Computed values

According to MACE-MPA-0 (machine-learned potential), Ga<sub>2</sub>TaNbO<sub>8</sub> in I-42d, #122 has a unit cell volume of 605.7 Å³ and a number of formula units Z of 4.
According to DFT (r2SCAN), Ag<sub>2</sub>BeSiS<sub>4</sub> in I-4, #82 has a unit-cell volume (Z = 2) of 305.8 Å³ and a volume per atom of 19.11 Å³.
According to DFT (LDA), GaAl<sub>2</sub>P<sub>3</sub> in P3m1, #156 has a unit cell volume (Z = 1) of 120.5 Å³ and a volume per atom of 20.09 Å³.
According to r2SCAN+rVV10, Ni<sub>5</sub>Al<sub>3</sub> in Cmmm, #65 has a conventional cell volume (Z = 2) of 180.1 Å³.
At the DFT-PBEsol level, YOH in R-3m shows a volume of the conventional unit cell (hexagonal axes) of 222.4 Å³ and a number of formula units Z of 6.
At the DFT-PBEsol level, Ge2SiC in Cm shows a cell volume of 254.9 Å³ and a number of formula units Z of 4.
At the revPBE level, Ag<sub>2</sub>HgGe in F-43m, #216 shows a unit cell volume of 326.3 Å³ and a number of formula units Z of 4.
According to DFT-PBE, CuAlSiSe<sub>4</sub> in Ama2, #40 has a volume of the conventional unit cell (Z = 4) of 672.2 Å³.
According to DFT-PBE, SiGe in Cc has a cell volume of 707.0 Å³ and a number of formula units Z of 16.
According to DFT (LDA), α-quartz GeO<sub>2</sub> in P3<sub>2</sub>21, #154 has a cell volume (Z = 3) of 116.3 Å³.
According to DFT-PBE, CaTiF<sub>5</sub> in C2/c, #15 has a unit-cell volume (Z = 4) of 431.2 Å³ and a volume per atom of 15.40 Å³.
According to DFT-PBEsol, K2PdSe2 in Immm has a unit cell volume (Z = 2) of 262.5 Å³.
At the MACE-MPA-0 (machine-learned potential) level, HgMg2SeTe2 in C222 shows a unit cell volume of 346.2 Å³ and a number of atoms in the cell of 12.
According to DFT-PBE, SrCaHf2O6 in Fm-3m has a conventional cell volume (40 atoms) of 559.2 Å³ and a volume per atom of 13.98 Å³.
According to SevenNet-l3i5 (machine-learned potential), Eu<sub>2</sub>Cu<sub>3</sub>AuGe<sub>4</sub> in C222, #21 has a volume of the unit cell (20 atoms) of 377.8 Å³ and a volume per atom of 18.89 Å³.
At the DFT (r2SCAN) level, 1T-TiS2 in P-3m1 shows a conventional cell volume of 60.60 Å³ and a number of atoms in the cell of 3.
According to hybrid DFT (HSE06), BaAg<sub>2</sub>HfSe<sub>4</sub> in I222, #23 has a unit cell volume (16 atoms) of 459.1 Å³.
According to r2SCAN+U, CaYNiFeO<sub>6</sub> in Pc, #7 has a volume of the unit cell of 213.8 Å³ and a number of formula units Z of 2.
According to PET-OMat-S (machine-learned potential), Cs<sub>2</sub>Te in Fm-3m, #225 has a unit cell volume (12 atoms) of 732.1 Å³.
At the DFT (LDA) level, PbB<sub>2</sub>ZrO<sub>6</sub> in R-3, #148 shows a conventional cell volume (hexagonal axes) of 358.7 Å³ and a number of atoms in the cell of 30.
At the PBE+D3(BJ) level, ZrTiN<sub>2</sub>I<sub>2</sub> in Pmm2, #25 shows a unit cell volume of 132.7 Å³ and a number of atoms in the cell of 6.
According to SevenNet-0 (machine-learned potential), Ni<sub>5</sub>In in P-62m, #189 has a cell volume V of 73.33 Å³, a number of formula units Z of 1 and a volume per atom of 12.22 Å³.
According to DFT (r2SCAN), Ca2AlBiO6 in I4/m has a unit cell volume of 235.3 Å³ and a number of atoms in the cell of 20.
According to MS2, Ti3AuN in P63/mmc has a conventional cell volume (10 atoms) of 138.9 Å³.
At the r2SCAN+rVV10 level, K<sub>2</sub>TeCl<sub>2</sub>F<sub>4</sub> in I4/mmm, #139 shows a cell volume V (18 atoms) of 424.1 Å³.
At the SevenNet-l3i5 (machine-learned potential) level, IrPt in R-3m, #166 shows a unit cell volume (hexagonal axes) of 183.1 Å³ and a number of formula units Z of 6.
According to DFT (r2SCAN), Mn2NiAl3 in P4/mmm has a cell volume V (Z = 1) of 78.54 Å³.
According to DFT (r2SCAN), CsCu2Cl3 in Cmcm has a volume of the unit cell (24 atoms) of 618.7 Å³ and a volume per atom of 25.78 Å³.
According to PET-OMAD-S (machine-learned potential), Re3P2S3 in P-62m has a cell volume V of 116.5 Å³ and a number of atoms in the cell of 8.
According to hybrid DFT (HSE06), Mg6STe4Se in C2 has a cell volume (24 atoms) of 568.0 Å³.
At the DFT (r2SCAN) level, Cu<sub>2</sub>CdPbSTe<sub>3</sub> in Cm, #8 shows a cell volume V (Z = 2) of 458.4 Å³.
At the DFT-PBEsol level, CuTe<sub>2</sub>I in P2<sub>1</sub>/c, #14 shows a unit cell volume of 484.4 Å³, a number of formula units Z of 4 and a volume per atom of 30.27 Å³.